DFT results

At the r2SCAN level, MgMnTi2O6 (space group R3) shows a unit cell volume (hexagonal axes, 30 atoms) of 313.8 Å³.
According to PBEsol, PbH2 (space group Pnma) has a conventional cell volume (Z = 4) of 186.6 Å³ and a volume per atom of 15.55 Å³.
At the r2SCAN level, Pt2Ir3Mn2 (space group I4/mmm) shows a unit cell volume of 200.6 Å³, a number of atoms in the cell of 14 and a volume per atom of 14.33 Å³.
According to r2SCAN, InMn2N (space group R-3m) has a unit cell volume (hexagonal axes, Z = 3) of 174.1 Å³ and a volume per atom of 14.51 Å³.
According to SevenNet-l3i5 (machine-learned potential), ScSn2TaO6 (space group Pmm2) has a unit cell volume of 141.9 Å³ and a number of formula units Z of 1.
At the PBEsol level, TaHfN (space group Pmn2_1) shows a unit cell volume of 83.50 Å³ and a number of formula units Z of 2.
According to r2SCAN+U, NiCsO2 (space group Cmce) has a unit-cell volume of 603.5 Å³, a number of formula units Z of 8 and a volume per atom of 18.86 Å³.
According to SCAN, rock-salt NaCl has a unit cell volume of 171.6 Å³ and a number of atoms in the cell of 8.
At the LDA level, SrPb2Cl6 (space group I4/mmm) shows a unit-cell volume of 527.0 Å³, a number of atoms in the cell of 18 and a volume per atom of 29.28 Å³.
According to r2SCAN, Pb4Se3Te (space group P2/c) has a cell volume of 493.2 Å³ and a number of formula units Z of 2.
At the HSE06 level, TlLi2AsI6 (space group R-3) shows a cell volume (hexagonal axes, Z = 3) of 1153 Å³.
At the HSE06 level, GaMoNbTi (space group Cmm2) shows a volume of the unit cell (8 atoms) of 128.4 Å³.
At the r2SCAN level, TlHf2C (space group R-3m) shows a unit-cell volume (hexagonal axes, 12 atoms) of 212.6 Å³.
According to PBE+U, Ca3WO6 (space group P21/c) has a volume of the unit cell (20 atoms) of 263.8 Å³.
According to r2SCAN+rVV10, AlCdCl4 (space group P-1) has a conventional cell volume (12 atoms) of 320.3 Å³.
At the r2SCAN level, ZrPdAu (space group Cmcm) shows a volume of the conventional unit cell of 215.2 Å³ and a number of atoms in the cell of 12.